{"compound": "Sc7Ge3S4(001)", "space_group": "I4/mmm", "method": "r2SCAN", "remark": "on (001), next to Sc", "dissociative adsorption barrier of gas-phase H2 (r2SCAN) [eV]": 1.86, "r2SCAN E_act for H2_ads dissociation [eV]": 1.96, "ETS(H2 dissociation, r²SCAN) [eV]": 1.86, "r2SCAN dissociative adsorption energy of H2 (adjacent fragments) [eV]": 1.66}
{"compound": "Mg3Au6Zn", "space_group": "P21/m", "system": "(010) surface", "method": "r2SCAN", "remark": "on (010), next to Au and Mg", "dissociative adsorption barrier of gas-phase H2 (r2SCAN) [eV]": 0.664, "ETS(H2 dissociation, r²SCAN) [eV]": 0.66}
{"compound": "YAlSi2(0001)", "space_group": "P-3m1", "method": "r2SCAN", "remark": "on (0001), next to Al and Si", "dissociative adsorption barrier of gas-phase H2 (r2SCAN) [eV]": 0.99, "ETS(H2 dissociation, r²SCAN) [eV]": 0.99, "r2SCAN dissociative adsorption energy of H2 (adjacent fragments) [eV]": 0.31}